DFT results

According to DFT-r2SCAN, Ga2Au4Mg3 [C2/m, monoclinic] has an energy above the convex hull of 33 meV/atom, a cohesive energy per atom of 3.17 eV per atom, a DOS(E_F) of 0.27 per eV per atom, a bare Sommerfeld coefficient of 5.67 mJ/(mol K²), a mass per unit volume of 10.22 g/cm3 and a spin-orbit-corrected formation energy per atom of -0.461 eV per atom.